At the DFT (r2SCAN) level, BaNdInO₄ [P2₁/c] (T/K = 300) shows a lattice thermal conductivity along the a axis of 2.0 W m-1 K-1, a κL along b of 2.3 W m-1 K-1 and a lattice thermal conductivity κl in the c direction of 1.8 W m-1 K-1.